DFT results

According to DFT-r2SCAN, monoclinic UAgNaS3 [No. 11] has a closest Ag–S contact distance of 2.51 angstrom, a closest U–S contact distance of 2.62 angstrom and a closest Na–S contact distance of 2.80 angstrom.
At the DFT-r2SCAN level, tetragonal AgGd5S8 [No. 82] shows a closest Gd–S contact distance of 2.75 angstrom and a closest Ag–S contact distance of 2.78 angstrom.
According to r2SCAN+rVV10, monoclinic C11H15FN2O5 [No. 5] has a closest H–O contact distance of 0.98 angstrom, a closest H–N contact distance of 1.03 angstrom, a closest C–H contact distance of 1.08 angstrom, a closest C–O contact distance of 1.22 angstrom, a closest C–F contact distance of 1.34 angstrom and a closest C–N contact distance of 1.37 angstrom.
At the DFT-r2SCAN level, FeRuAl2 [P4/mmm] shows a closest Fe–Al contact distance of 2.56 angstrom and a closest Ru–Al contact distance of 2.56 angstrom.
According to r2SCAN+rVV10, tetragonal BiLa2CaN [No. 123] has a closest Ca–N contact distance of 2.47 angstrom, a closest La–N contact distance of 2.54 angstrom and a closest La–Bi contact distance of 3.54 angstrom.
According to r2SCAN+U, tetragonal NiTlCs2OF5 [No. 107] has a closest Tl–O contact distance of 1.97 angstrom, a closest Ni–O contact distance of 1.99 angstrom, a closest Ni–F contact distance of 2.01 angstrom, a closest Tl–F contact distance of 2.06 angstrom and a closest Cs–O contact distance of 3.11 angstrom.
According to r2SCAN+rVV10, triclinic C10H12O2 [No. 2] has a closest H–O contact distance of 0.99 angstrom, a closest C–H contact distance of 1.07 angstrom, a shortest C–C bond length of 1.20 angstrom and a closest C–O contact distance of 1.42 angstrom.
According to DFT-r2SCAN, Mg3Pd5 [Cmmm] has a closest Mg–Pd contact distance of 2.63 angstrom and a shortest Pd–Pd bond length of 2.73 angstrom.
At the r2SCAN+rVV10 level, monoclinic Ag3Po2Cl2 [No. 12] shows a closest Ag–Cl contact distance of 2.66 angstrom and a closest Ag–Po contact distance of 2.89 angstrom.
At the DFT-r2SCAN level, rhombohedral Ga2Au4MgBa [No. 166] shows a closest Au–Ga contact distance of 2.67 angstrom, a closest Mg–Au contact distance of 2.70 angstrom and a closest Ba–Au contact distance of 3.37 angstrom.
At the r2SCAN+U level, monoclinic K3Fe2P3O12 [No. 15] shows a closest P–O contact distance of 1.51 angstrom, a closest Fe–O contact distance of 1.90 angstrom and a closest K–O contact distance of 2.66 angstrom.
At the DFT-r2SCAN level, orthorhombic InZnRhNi [No. 47] shows a closest Ni–In contact distance of 2.64 angstrom and a closest Rh–Zn contact distance of 2.64 angstrom.
According to DFT-r2SCAN, orthorhombic AlFe2Hf2 [No. 65] has a shortest Fe–Fe bond length of 2.32 angstrom, a closest Hf–Fe contact distance of 2.64 angstrom and a closest Fe–Al contact distance of 2.66 angstrom.
According to DFT-r2SCAN, hexagonal Mo3InS3 [No. 176] has a closest Mo–S contact distance of 2.48 angstrom and a closest In–S contact distance of 3.33 angstrom.
According to DFT-r2SCAN, tetragonal Rh2CoYB [No. 123] has a closest Co–B contact distance of 2.00 angstrom, a closest Rh–B contact distance of 2.09 angstrom and a closest Y–Rh contact distance of 2.89 angstrom.
At the DFT-r2SCAN level, NiRh2In3 [P-3m1] shows a closest Ni–In contact distance of 2.71 angstrom and a closest Rh–In contact distance of 2.72 angstrom.
At the r2SCAN+rVV10 level, tetragonal Y2La2CSb2 [No. 139] shows a closest Y–C contact distance of 2.41 angstrom, a closest La–C contact distance of 2.70 angstrom and a closest Y–Sb contact distance of 3.27 angstrom.
According to DFT-r2SCAN, GdPdP [P63/mmc] has a closest Pd–P contact distance of 2.41 angstrom and a closest Gd–P contact distance of 3.07 angstrom.
According to DFT-r2SCAN, orthorhombic HfMnRbS3 [No. 63] has a closest Mn–S contact distance of 2.32 angstrom, a closest Hf–S contact distance of 2.61 angstrom and a closest Rb–S contact distance of 3.32 angstrom.
At the DFT-r2SCAN level, triclinic AuAgBa3 [No. 2] shows a shortest Ag–Ag bond length of 3.03 angstrom, a closest Ag–Au contact distance of 3.16 angstrom and a closest Ba–Au contact distance of 3.35 angstrom.
According to r2SCAN+rVV10, Ba2LaS3 [C2/m] has a closest La–S contact distance of 2.96 angstrom and a closest Ba–S contact distance of 3.09 angstrom.
At the DFT-r2SCAN level, monoclinic ScNa3Sb2S6 [No. 12] shows a closest Sc–S contact distance of 2.62 angstrom, a closest Sb–S contact distance of 2.74 angstrom and a closest Na–S contact distance of 2.86 angstrom.
At the DFT-r2SCAN level, BaRu2Ge2 [Fddd] shows a closest Ru–Ge contact distance of 2.40 angstrom and a closest Ba–Ge contact distance of 3.42 angstrom.
At the DFT-r2SCAN level, YAg7F12 [P-1] shows a closest Ag–F contact distance of 2.08 angstrom and a closest Y–F contact distance of 2.16 angstrom.